DFT results

film of cubic KCl(100) on rhombohedral Al2O3(01-12) by r2SCAN+rVV10 with HSE06 band edges → Ev(KCl) - Ev(Al2O3) -0.472 eV, Ec(KCl) - Ec(Al2O3) -2.07 eV
film of β-BaCu4S3(010) on cubic Si(111) by r2SCAN+rVV10 with HSE06 band edges → Ev(BaCu4S3) - Ev(Si) 0.0979 eV, Ec(BaCu4S3) - Ec(Si) -0.151 eV
film of tetragonal AlInAs2(001) [zincblende (100)] on cubic GaAs(100), fit 2 by r2SCAN+rVV10 (remark: not checked against measurements) → Ev(AlInAs2) - Ev(GaAs) -0.17 eV, Ec(AlInAs2) - Ec(GaAs) 0.04 eV
film of cubic SrS(100) on hexagonal BN(0001) by r2SCAN+rVV10 with HSE06 band edges → Ev(SrS) - Ev(BN) 1.72 eV, Ec(SrS) - Ec(BN) -0.38 eV